Computed values

1. CrMoPd8 in P4/m: WC (remark: not the ground state) magnetic moment per atom 0.28 Bohr magnetons per atom
2. Sr2BiNbO6 in Pn-3: DFT-r2SCAN Vzz at the Bi nucleus -1.13 ×10²¹ V/m², bismuth electric field gradient (EFG) asymmetry parameter 0.00, absolute value of the nuclear quadrupole coupling constant of bismuth 11.5 MHz, position of the highest-frequency peak in the bismuth NQR spectrum 1.92 MHz, Vzz at the Nb nucleus -0.38 ×10²¹ V/m², niobium electric field gradient (EFG) asymmetry parameter 0.00
3. (010)-oriented Sc₆PTe₃Se₂ surface in C2/m, TeSe-terminated, with 2 Sc beneath: DFT-r2SCAN isotropic surface stress f (tensile positive) 1.2 N/m
4. Cr₃B₄ in Immm: r2SCAN+D3 enthalpy of formation -0.41 eV atom⁻¹ [observed: formation enthalpy = -281.2 kJ/mol (orthorhombic, 298 K)]
5. LaB2O4Cl in P-1: DFT-r2SCAN Pugh's ratio B/G 2.14, longitudinal wave velocity 5.66 km s⁻¹, shear-wave speed cs 3.04 km s⁻¹, average speed of sound 3.39 km s⁻¹, Debye temperature (ΘD) 423 K, κ_min 1.1 W/mK
6. amorphous Zr74Si26 oxide: r2SCAN+rVV10 (remark: a learned potential made the glass) harmonic vibrational heat capacity per unit mass at 100 K 0.190 J g⁻¹ K⁻¹, harmonic vibrational heat capacity per unit mass at 150 K 0.299 J g⁻¹ K⁻¹, harmonic vibrational heat capacity per unit mass at 200 K 0.385 J g⁻¹ K⁻¹, harmonic vibrational heat capacity per unit mass at 250 K 0.450 J g⁻¹ K⁻¹, harmonic vibrational heat capacity per unit mass at room temperature 0.500 J g⁻¹ K⁻¹, harmonic vibrational heat capacity per unit mass at 400 K 0.566 J g⁻¹ K⁻¹
7. CdTe (cadmium(II) telluride) in P6₄22, I_Te defect, under the most favorable growth conditions for the defect: r2SCAN+rVV10 with HSE06 band edges charge-state +1 formation energy (EF at the VB maximum) -0.48 eV, charge-state 0 formation energy (EF at the VB maximum) 0.44 eV
8. GaLiSiO₄ in Pna2₁: DFT-HSE06 electronic part of the relative permittivity (εel) 2.57, refr. index 1.60, birefringence Δn 0.024, R (below Eg) 0.054, electronic contribution to the polarizability 6.81 Å³ per formula unit
9. AlGa₂BAs₄ in R3m: DFT (LDA) calculated lowest direct band-gap energy E_dir 0.146 eV
10. Cd₂ZnC₃N₆ in C2/m: DFT-r2SCAN (remark: without LO-TO splitting) highest phonon wavenumber at q = 0 (without LO–TO splitting) 2049 cm-1
11. AuAgBa₄O₆ in Cmcm, v_O defect, 8f lattice site located at 0, 0.27, 0.61: r2SCAN with HSE06 band edges (remark: further charges may be stable) emission FWHM at room temperature for electron capture in charge state +1 0.37 eV
12. Au6Ge2Sb in C2/m: DFT-r2SCAN ε1 at 633 nm -27, Im(ε) at 633 nm 24